Calculated properties

the study of adsorption in HSE06+D4 (starting from r2SCAN's structures) predicts that the (01$\bar{1}$1) face of indium gallium telluride InGaTe (P3m1, no. 156) (remark: on one of two sides that nearly tie) has an adsorption energy E$_{ads}$ of CO calculated using HSE06 with the D4 dispersion correction of -0.15 eV.

HSE06 gives the barium tungsten oxide Ba$_3$W$_2$O$_9$ (C2/c, no. 15) a computed minimum vertical gap between the valence and conduction bands of 4.46 eV, a computed energy gap including spin-orbit interaction of 4.39 eV, a density ρ of 7.66 g/cm³ and an E$_{hull}$ (compound itself excluded from the hull) of 19 meV/atom.

r2SCAN predicts that Rh$_2$Pt$_6$Zn intermetallic (C2/m, no. 12) has a DOS at the Fermi level of 1.09 per eV per atom.

r2SCAN predicts that Sr3Au4Al2 (C2/m) has a R(450 nm) of 54 %, a R(550 nm) of 58 %, a R(633 nm) of 59 % and a R(650 nm) of 60 %.

r2SCAN predicts that BaSi(PO$_4$)$_2$ (C2/m, no. 12) has a bulk modulus divided by modulus of rigidity of 1.46, a longitudinal speed of sound of 6.61 km/s, a sound velocity v$_T$ (shear mode) of 3.96 km/s, a Debye-averaged speed of sound of 4.38 km/s, a Debye temperature of 562 K and a minimum phonon thermal conductivity of 1.5 W m-1 K-1.

r2SCAN+rVV10 predicts that MgGa2TeSe6 (C2/c) has a CBM effective mass of 0.51 m0.

r2SCAN+rVV10 predicts that C$_7$H$_{12}$Li$_2$O$_{11}$S (P$\bar{1}$, no. 2) has an energy above the convex hull of 97 meV/atom, an atomisation energy per atom of 4.62 eV/atom and a density ρ of 1.83 g/cm³.

PBEsol gives the (110) surface of Ag3Zn2F8 (C2/m) (11.1 Å film) a mean nearest-neighbour distance of 2.031 Å, a separation of the film's two opposite outermost atomic planes of 10.49 Å and a shortest nearest-neighbor distance of 1.892 Å.